First-principles data

compound & symmetry & system & method & remark & result \\
\hline
Al$_{6}$Ba$_{2}$Sr$_{3}$ & #187 & - & r2SCAN & - & enthalpy of formation -0.3 eV/atom \\
Hf$_{3}$S$_{4}$Se$_{4}$V & #6 & - & BEEF-vdW & - & electronic density of states near the Fermi level (within about 0.4 eV) 0.339 states/eV per atom; spin polarization around the Fermi energy 76.23 %; maximum site-projected spin moment 1.227 μ_B \\
C$_{3}$H$_{9}$In & #148 & - & r²SCAN+rVV10 & - & centre of gravity of the occupied H 1s states with respect to the top of the valence band -5.62 eV \\
PtPd4Bi & - & (010) film, about 8 Å thick (on the ordered crystal's own axes) & HSE06 & - & computed VBM–CBM gap 0.0 eV \\
C$_{34}$H$_{16}$ & #14 & - & r²SCAN+D3(BJ) & - & hole effective mass m$_{h}$* harmonically averaged over directions 2.586 m_0 \\
CuHf$_{2}$Li$_{3}$Se$_{6}$ & #12 & - & HSE06 & - & computed smallest direct band-gap energy E$_{g}$,dir 1.33 eV; computed band gap including spin-orbit coupling 1.33 eV; computed direct gap E$_{g}$,dir with spin-orbit coupling included 1.33 eV \\
HfO$_{5}$Y$_{2}$ & #63 & - & DD-r²SCANH with spin-orbit coupling & - & DD-r²SCANH E$_{g}$(min. direct) − E$_{g}$(fundamental) 0.12 eV \\
ordered In$_{0.75}$Ga$_{0.25}$P & #215 & electron transport & HSE06 + spin-orbit coupling & - & maximum PF/τ at room temperature 1.7 ×10¹⁰ W/(m K² s); maximum PF/τ at 600 K 7.4 ×10¹⁰ W/(m K² s); maximum PF/τ at 900 K 20 ×10¹⁰ W/(m K² s) \\
GaLa$_{4}$Ni$_{3}$ & #25 & - & r2SCAN & - & width of the photon-energy range with hyperbolic dispersion 0.00 eV; average imaginary part of the interband relative permittivity (800–2500 nm) 42 \\
Sr2AgSbO6 & P21/c & - & r²SCAN + spin-orbit coupling & The undoped crystal's own electrons and holes change the coefficient by 10 μV/K or more up to 10¹⁸ per cm³ at 900 K, and the second set's often at heavier doping and lower temperature too. Those values hang on the gap, and on giving electrons and holes the same relaxation time. r2SCAN usually makes a gap too narrow & S (undoped, highest-σ direction, 900 K) -550 uV/K; intrinsic Seebeck coefficient along the second most conductive axis at 900 K 616 uV/K; Seebeck coefficient α without doping (third most conductive axis, T = 900 K) 811 uV/K \\
BaV4O8 & C2/m & - & HSE06 & - & electronic contribution to the dielectric constant 4.28; refr. index 2.07; refractive index anisotropy (Δn) 0.633; sub-gap reflectivity R 0.121; optical polarizability 23.6 Å³ per formula unit \\
O$_{3}$W & #62 & electron transport & HSE06 + spin-orbit coupling & - & maximum PF/τ at room temperature 32 ×10¹⁰ W/(m K² s); maximum PF/τ at 600 K 73 ×10¹⁰ W/(m K² s); maximum PF/τ at 900 K 110 ×10¹⁰ W/(m K² s) \\
cubic MgAl$_{2}$O$_{4}$ (100) deposited on orthorhombic FeP$_{2}$ (101) & - & - & r²SCAN+rVV10 with HSE06 band edges & - & valence band step from FeP$_{2}$ to MgAl$_{2}$O$_{4}$ -3.23 eV; conduction band step from FeP$_{2}$ to MgAl$_{2}$O$_{4}$ 2.43 eV \\
FeIr$_{2}$ & #63 & - & r2SCAN & - & mean atoms-in-molecules (AIM) charge on Fe 0.78 e; mean atoms-in-molecules (AIM) charge on Ir -0.39 e \\
wurtzite-stannite Cu$_{2}$ZnSiS$_{4}$ (010) deposited on tetragonal ZrO$_{2}$ (101), fit 2 & - & - & r²SCAN+rVV10 with HSE06 band edges & - & valence band step from ZrO$_{2}$ to Cu$_{2}$ZnSiS$_{4}$ 2.75 eV; conduction band step from ZrO$_{2}$ to Cu$_{2}$ZnSiS$_{4}$ -0.246 eV \\
CaMnSn & #129 & - & r²SCAN shifted to the HSE06 gap & - & ordinary refractive index at 589 nm 4.30; index of refraction along c at a wavelength of 589 nm 4.20 \\
CoO$_{3}$Sm perovskite(121) surface & - & terminated by 4 O, with O beneath & r²SCAN+U & 4f levels left out & height of occupied surface states above the valence-band maximum (VBM) 0.58 eV; scalar surface stress ½ Tr f (positive if tensile) 1.4 N/m \\
BaY$_{4}$Zn$_{5}$ & #123 & - & r2SCAN & - & ⟨V$_{Bader}$⟩(Ba) 28.9 Å³; ⟨V$_{Bader}$⟩(Y) 17.8 Å³; ⟨V$_{Bader}$⟩(Zn) 28.7 Å³ \\
K$_{2}$NpS$_{4}$Tl & #10 & - & r²SCAN+rVV10 & - & average volume per atom 27 Å^3/atom \\
Ag2WO4 & Pnn2 & - & BLYP & - & maximum Gamma-point phonon wavenumber with the LO-TO correction 850 cm-1 \\
ordered IrIn$_{0.2}$Ga$_{0.8}$(110) surface & #123 & film thickness 8.5 Å & PBEsol & - & electronic density of states near the Fermi level (within about 0.2 eV) 0.490 states/eV per atom \\
alpha-Al2O3 & R-3c & Y on Al's site next to a vacancy of Al & PBE0 & Y_Al–v_Al(+1) can rearrange into a lower defect; the host may rearrange around Y_Al–v_Al(+1); Y_Al–v_Al can rearrange into a lower defect; the host may rearrange around v_Al(+1); v_Al can rearrange into a lower defect & complex binding energy for (Y$_\text{Al}$–V$_\text{Al}$) (q = +1) formed from Y$_\text{Al}$ (q = 0) + V$_\text{Al}$ (q = +1) (energy released on pairing) 0.85 eV \\
a-Ge$_{16}$Si$_{20}$Te$_{64}$ & - & - & r²SCAN with HSE06's shift & a learned potential made the glass & refractive index at 1550 nm 3.594 \\
AsCu$_{3}$S$_{2}$Se$_{2}$ & #5 & - & r2SCAN & - & Cu-projected mean phonon frequency 123 cm-1; As-projected mean phonon frequency 178 cm-1; Se-projected mean phonon frequency 148 cm-1; S-projected mean phonon frequency 251 cm-1 \\
HfNi$_{2}$Si$_{2}$ & #139 & Na$_\text{Hf}$ defect, 1/5 substitution & LDA & - & electronic density of states near the Fermi level (within about 0.4 eV) 0.564 states/eV per atom \\
Ir$_{2}$P on top of Si (100) & - & - & r2SCAN & - & interfacial energy σ 0.28 J/m² \\
Fe$_{4}$K$_{7}$Te$_{8}$ & #9 & - & r²SCAN+rVV10 & - & average volume per atom 34 Å^3/atom \\
Ga$_{2}$La$_{2}$Rh & #12 & - & r2SCAN & - & unscreened free-electron (Drude) plasma energy 2.88 eV; minimum principal-axis bare plasma energy ħω_p,min 2.01 eV; ħω of the lowest plasmon 12.40 eV; localised surface plasmon Q factor (−ε$_{1}$/ε$_{2}$) for 633 nm light 0.31; solar energy absorption of an opaque layer 43 %; visible transmittance T$_{vis}$ at a film thickness of 10 nm 33 % \\
Ti2V4O9 & P-3c1 & - & r²SCAN+U & - & net spin moment 0.0 μ_B/atom \\
Li$_{2}$P$_{2}$S$_{6}$ & #12 & - & r2SCAN & - & averaged LO-phonon energy E$_{LO}$ 33 meV \\
Ga$_{3}$Mg$_{5}$Sr$_{2}$ & #115 & - & r2SCAN & - & product of resistivity and electron mean free path along the least favourable axis 54.3 ×10⁻¹⁶ Ω m² \\
CoNiY & #74 & - & r2SCAN & - & logarithmic volume derivative of the magnetic moment 1.91; bulk modulus (K) 111 GPa \\